Computed values

Task: estimate the WC result for FeAg$_{3}$ (space group Pm$\bar{3}$m) (remark: not the ground state).
Answer: unit cell volume 63.96 Å³, number of formula units Z 1 and volume per atom 15.99 Å³

Task: estimate the PET-OMAD-S (machine-learned potential) result for CsRbLiRhBr$_{6}$ (space group P3m1).
Answer: unit cell volume 300.3 Å³ and number of formula units Z 1

Task: estimate the r²SCAN+rVV10 result for Pb31WSe32 (space group Fmm2).
Answer: unit cell volume (Z = 4) 7342 Å³

Task: estimate the DFT (r2SCAN) result for Fe$_{2}$Pd$_{4}$CuPt (space group Cmmm).
Answer: unit cell volume 224.8 Å³ and number of formula units Z 2

Q: What does DFT (LDA) give for RuCoAl2 (space group Cmmm)?
A: The unit cell volume (Z = 4) is 193.0 Å³.

Q: What does DFT (r2SCAN) give for SrMgNiH$_{4}$ (space group P2$_{1}$3)?
A: The unit cell volume (28 atoms) is 324.5 Å³.

Task: estimate the DFT (r2SCAN) result for fct CoPt.
Answer: unit cell volume 26.72 Å³ and number of formula units Z 1

Q: What does r²SCAN+D3(BJ) give for HfTiNb2Se2Te6 (space group P1)?
A: The unit cell volume is 319.0 Å³ and the number of formula units Z is 1.

Q: What does optB88-vdW give for TaPtAl (space group F$\bar{4}$3m)?
A: The unit cell volume is 223.0 Å³, the number of formula units Z is 4 and the volume per atom is 18.58 Å³.

Task: estimate the DFT (r2SCAN) result for YRuRhSi2 (space group I-4m2).
Answer: unit cell volume (10 atoms) 163.9 Å³

Task: estimate the DFT (r2SCAN) result for strontium metaphosphate (space group C2/c).
Answer: unit cell volume 516.2 Å³ and number of formula units Z 4

Q: What does DFT (LDA) give for In$_{2}$Si$_{3}$O$_{9}$ (space group P6$_{3}$/mcm)?
A: The unit cell volume (Z = 2) is 338.9 Å³ and the volume per atom is 12.10 Å³.

Q: What does DFT (r2SCAN) give for tricalcium diarsenide (space group P6$_{3}$/mmc)?
A: The unit cell volume is 330.0 Å³, the number of formula units Z is 2 and the volume per atom is 33.00 Å³.

Q: What does r²SCAN+rVV10 give for SrBeI$_{4}$ (space group I4$_{1}$/a)?
A: The unit cell volume is 846.2 Å³ and the number of atoms in the cell is 24.

Q: What does hybrid DFT (HSE06) give for Ca$_{3}$Sc$_{2}$Ta$_{2}$Mo$_{3}$O$_{20}$ (space group C2/c)?
A: The unit cell volume (120 atoms) is 1469 Å³.

Task: estimate the PET-MAD-S 1.6 (machine-learned potential) result for GaAlN2 (space group Pmn21).
Answer: unit cell volume 87.16 Å³ and number of atoms in the cell 8

Q: What does rev-vdW-DF2 give for SbBN$_{2}$ (space group P$\bar{6}$m2)?
A: The unit cell volume (Z = 1) is 62.67 Å³.

Task: estimate the DFT (LDA) result for SnGePb$_{6}$ (space group P$\bar{4}$2m).
Answer: unit cell volume 295.4 Å³ and number of formula units Z 1

Task: estimate the r²SCAN+rVV10 result for C$_{4}$Cl$_{3}$CoO$_{4}$Sn (space group R3).
Answer: unit cell volume (hexagonal axes, Z = 3) 755.4 Å³

Q: What does DFT (r2SCAN) give for Cs2KRuH6 (space group Fm-3m)?
A: The unit cell volume is 708.8 Å³ and the number of atoms in the cell is 40.

Q: What does DFT (PBEsol) give for CsLi$_{3}$Ta$_{4}$O$_{12}$ (space group Im$\bar{3}$)?
A: The unit cell volume is 461.2 Å³ and the number of atoms in the cell is 40.

Q: What does DFT (r2SCAN) give for NiMn$_{2}$NbO$_{6}$ (space group P1)?
A: The unit cell volume is 107.8 Å³, the number of formula units Z is 1 and the volume per atom is 10.78 Å³.

Q: What does DFT (r2SCAN) give for KRbU$_{2}$O$_{6}$ (space group Fm$\bar{3}$m)?
A: The unit cell volume is 643.0 Å³ and the number of formula units Z is 4.

Q: What does MACE-MPA-0 (machine-learned potential) give for Pb$_{4}$Cd$_{2}$SeS$_{3}$Te$_{2}$ (space group Cm)?
A: The unit cell volume is 674.6 Å³ and the number of formula units Z is 2.